orthorhombic perovskite NbKO3 by r²SCAN -> total infrared intensity 9306 km/mol, highest polar longitudinal frequency 826 cm-1